| crystal | space group | method | remark | result |
|---|---|---|---|---|
| InGa2Al | P4/mmm | HSE06 | doubtful: it relaxed to a cell whose proportions differ from the given one's by over 8% | volume of the conventional unit cell 79.35 Å³; number of atoms in the cell 4; volume per atom 19.84 Å³ |
| ordered Cd0.75Hg0.25Te | Cm, monoclinic | PBEsol | - | volume of the conventional unit cell 544.7 Å³; number of atoms in the cell 16 |
| BeHgZn2S4 | I-42m, tetragonal | r2SCAN | - | volume of the conventional unit cell 310.3 Å³; number of formula units Z 2 |
| La3Pt2O7 | I4/mmm, tetragonal | MACE-MPA-0 (machine-learned potential) | - | volume of the conventional unit cell 342.0 Å³; number of formula units Z 2; volume per atom 14.25 Å³ |
| Ag2HgGeS4 | I-42m | r2SCAN | - | volume of the conventional unit cell 370.6 Å³; number of atoms in the cell 16 |
| Sr2Ru3RhSi4 | C222, orthorhombic | r2SCAN | - | volume of the conventional unit cell (Z = 2) 364.4 Å³ |
| MgTlSb | Pnma, orthorhombic | r²SCAN+rVV10 | - | volume of the conventional unit cell 338.9 Å³; number of formula units Z 4 |
| BaIrGe2 | R-3m, rhombohedral | MACE-MPA-0 (machine-learned potential) | - | volume of the conventional unit cell (hexagonal axes, 12 atoms) 284.0 Å³; volume per atom 23.66 Å³ |
| MoCrC2 | P63/mmc, hexagonal | PET-OMat-S (machine-learned potential) | - | volume of the conventional unit cell (8 atoms) 75.06 Å³; volume per atom 9.383 Å³ |
| MnRuCu3As | Pmc21, orthorhombic | r2SCAN | - | volume of the conventional unit cell 949.0 Å³; number of atoms in the cell 72 |
| CGe | I212121, orthorhombic | PET-MAD-S 1.6 (machine-learned potential) | - | volume of the conventional unit cell 196.1 Å³; number of atoms in the cell 16 |
| CaHf3S6 | C2/m | r²SCAN+rVV10 | - | volume of the conventional unit cell 442.8 Å³; number of formula units Z 2 |
| MgCu2SiSeTe3 | Cm, monoclinic | r2SCAN | - | volume of the conventional unit cell (16 atoms) 419.7 Å³ |
| TiV2O4 | Imma | r²SCAN+U | - | volume of the conventional unit cell 626.6 Å³; number of atoms in the cell 56; volume per atom 11.19 Å³ |
| AgAuSnO2 | C2/c, monoclinic | r2SCAN | - | volume of the conventional unit cell (Z = 4) 338.6 Å³ |
| SnC14Si | R3m, rhombohedral | r2SCAN | - | volume of the conventional unit cell (hexagonal axes) 356.2 Å³; number of formula units Z 3; volume per atom 7.421 Å³ |
| Al3Ni2 | Cmmm, orthorhombic | PBEsol | - | volume of the conventional unit cell (Z = 2) 134.0 Å³ |
| beta-cristobalite SiO2 | I-42d, tetragonal | r2SCAN | - | volume of the conventional unit cell (Z = 4) 180.4 Å³; volume per atom 15.03 Å³ |
| KLaHf2O6 | C2/m, monoclinic | PBEsol | - | volume of the conventional unit cell (20 atoms) 369.4 Å³ |
| HfTi2VO8 | Cm, monoclinic | r2SCAN | - | volume of the conventional unit cell 299.0 Å³; number of formula units Z 2 |
| TiVGe2 | R-3m | r2SCAN | - | volume of the conventional unit cell (hexagonal axes, 12 atoms) 196.8 Å³; volume per atom 16.40 Å³ |
| Pb8Zr7TiO24 | Pm-3m | r²SCANh | - | volume of the conventional unit cell 560.8 Å³; number of formula units Z 1; volume per atom 14.02 Å³ |
| CeScSi | I4/mmm, tetragonal | PBEsol | - | volume of the conventional unit cell 271.1 Å³; number of formula units Z 4; volume per atom 22.59 Å³ |
| Zr2ZnN | Cmcm, orthorhombic | r2SCAN | - | volume of the conventional unit cell (Z = 4) 249.6 Å³ |